Computed values

MgCuSi2As4 (I-4) by r²SCAN => Cu 3d contribution to N(E_F) in states per eV per Cu atom 0.81, Si 3p contribution to N(E_F) in states per eV per Si atom 0.11, As 4s contribution to N(E_F) in states per eV per As atom 0.025, As 4p contribution to N(E_F) in states per eV per As atom 0.94
Nb4W5 (I4/mmm) by r²SCAN => Nb 4d contribution to N(E_F) in states per eV per Nb atom 0.49, W 5d contribution to N(E_F) in states per eV per W atom 0.36
Fr2LiEuAt6 (Fm-3m) by r2SCAN+rVV10 => Eu 5d contribution to N(E_F) in states per eV per Eu atom 0.023, Eu 4f contribution to N(E_F) in states per eV per Eu atom 2.24, At 6p contribution to N(E_F) in states per eV per At atom 0.88
ZrV2B4 (Immm) by r²SCAN => Zr 4d contribution to N(E_F) in states per eV per Zr atom 0.14, V 3d contribution to N(E_F) in states per eV per V atom 0.50, B 2p contribution to N(E_F) in states per eV per B atom 0.044
La8PdZn2 (C2/m) by r²SCAN => La 5d contribution to N(E_F) in states per eV per La atom 1.03, La 4f contribution to N(E_F) in states per eV per La atom 0.12, Pd 4d contribution to N(E_F) in states per eV per Pd atom 0.22, Zn 3d contribution to N(E_F) in states per eV per Zn atom 0.018
Rb3LiHg2F9 (P-3m1) by r²SCAN => Hg 5d contribution to N(E_F) in states per eV per Hg atom 0.39, F 2p contribution to N(E_F) in states per eV per F atom 0.17
Sc6Ge2Se3S (C2/m) by r²SCAN => Sc 3d contribution to N(E_F) in states per eV per Sc atom 0.53, Ge 4s contribution to N(E_F) in states per eV per Ge atom 0.002, Ge 4p contribution to N(E_F) in states per eV per Ge atom 0.093, Se 4p contribution to N(E_F) in states per eV per Se atom 0.057, S 3p contribution to N(E_F) in states per eV per S atom 0.037
Ti2Cu2In (P4/mbm) by r²SCAN => Ti 3d contribution to N(E_F) in states per eV per Ti atom 0.44, Cu 3d contribution to N(E_F) in states per eV per Cu atom 0.046, In 5s contribution to N(E_F) in states per eV per In atom 0.015, In 5p contribution to N(E_F) in states per eV per In atom 0.081
Nb4V2In3C3 (C2/c) by r²SCAN => Nb 4d contribution to N(E_F) in states per eV per Nb atom 0.69, V 3d contribution to N(E_F) in states per eV per V atom 1.26, In 5s contribution to N(E_F) in states per eV per In atom 0.007, In 5p contribution to N(E_F) in states per eV per In atom 0.16, C 2p contribution to N(E_F) in states per eV per C atom 0.063
Ta5S8 (P312) by r2SCAN+rVV10 => Ta 5d contribution to N(E_F) in states per eV per Ta atom 0.49, S 3p contribution to N(E_F) in states per eV per S atom 0.078
Y12In3Al (P4/mmm) by r²SCAN => Y 4d contribution to N(E_F) in states per eV per Y atom 0.80, In 5s contribution to N(E_F) in states per eV per In atom 0.005, In 5p contribution to N(E_F) in states per eV per In atom 0.18, Al 3p contribution to N(E_F) in states per eV per Al atom 0.19
CaCr2Al20 (Fd-3m) by r²SCAN => Ca 3d contribution to N(E_F) in states per eV per Ca atom 0.24, Cr 3d contribution to N(E_F) in states per eV per Cr atom 0.88, Al 3p contribution to N(E_F) in states per eV per Al atom 0.18
HfVAl6 (P4/mmm) by r²SCAN => Hf 5d contribution to N(E_F) in states per eV per Hf atom 0.53, V 3d contribution to N(E_F) in states per eV per V atom 0.96, Al 3p contribution to N(E_F) in states per eV per Al atom 0.074
BaMgPd (Cmcm) by r2SCAN+rVV10 => Ba 5d contribution to N(E_F) in states per eV per Ba atom 0.95, Pd 4d contribution to N(E_F) in states per eV per Pd atom 0.10
Ti3Ga2N (P4132) by r²SCAN => Ti 3d contribution to N(E_F) in states per eV per Ti atom 1.06, Ga 4s contribution to N(E_F) in states per eV per Ga atom 0.017, Ga 4p contribution to N(E_F) in states per eV per Ga atom 0.14, N 2p contribution to N(E_F) in states per eV per N atom 0.066
Cr4AsP3 (Pmm2) by r²SCAN => Cr 3d contribution to N(E_F) in states per eV per Cr atom 0.49, As 4s contribution to N(E_F) in states per eV per As atom 0.007, As 4p contribution to N(E_F) in states per eV per As atom 0.21, P 3p contribution to N(E_F) in states per eV per P atom 0.18
Sc3Ni8Ga4 (Fm-3m) by r²SCAN => Sc 3d contribution to N(E_F) in states per eV per Sc atom 0.68, Ni 3d contribution to N(E_F) in states per eV per Ni atom 0.74, Ga 4s contribution to N(E_F) in states per eV per Ga atom 0.038, Ga 4p contribution to N(E_F) in states per eV per Ga atom 0.54
Tl2TeSe3 (C2/c) by r2SCAN+rVV10 => Tl 6s contribution to N(E_F) in states per eV per Tl atom 0.015, Tl 6p contribution to N(E_F) in states per eV per Tl atom 0.006, Te 5s contribution to N(E_F) in states per eV per Te atom 0.005, Te 5p contribution to N(E_F) in states per eV per Te atom 0.026, Se 4p contribution to N(E_F) in states per eV per Se atom 0.030
HfVB2 (Amm2) by r²SCAN => Hf 5d contribution to N(E_F) in states per eV per Hf atom 0.42, V 3d contribution to N(E_F) in states per eV per V atom 0.85, B 2p contribution to N(E_F) in states per eV per B atom 0.059
Y3Cu4Ga2 (C2/m) by r²SCAN => Y 4d contribution to N(E_F) in states per eV per Y atom 0.89, Cu 3d contribution to N(E_F) in states per eV per Cu atom 0.13, Ga 4s contribution to N(E_F) in states per eV per Ga atom 0.029, Ga 4p contribution to N(E_F) in states per eV per Ga atom 0.87
Y3CuAu3 (Imm2) by r²SCAN => Y 4d contribution to N(E_F) in states per eV per Y atom 0.90, Cu 3d contribution to N(E_F) in states per eV per Cu atom 0.058, Au 5d contribution to N(E_F) in states per eV per Au atom 0.046
Sn4Sb2TeSe (Fmm2) by r2SCAN+rVV10 => Sn 5s contribution to N(E_F) in states per eV per Sn atom 0.16, Sn 5p contribution to N(E_F) in states per eV per Sn atom 0.27, Sb 5s contribution to N(E_F) in states per eV per Sb atom 0.044, Sb 5p contribution to N(E_F) in states per eV per Sb atom 0.57, Te 5s contribution to N(E_F) in states per eV per Te atom 0.029, Te 5p contribution to N(E_F) in states per eV per Te atom 0.27
Ba6Sr3Pt (Cmcm) by r²SCAN => Ba 5d contribution to N(E_F) in states per eV per Ba atom 0.76, Sr 4d contribution to N(E_F) in states per eV per Sr atom 0.66, Pt 5d contribution to N(E_F) in states per eV per Pt atom 0.043
Mo17O47 (P1) by r2SCAN+U => Mo 4d contribution to N(E_F) in states per eV per Mo atom 0.16, O 2p contribution to N(E_F) in states per eV per O atom 0.027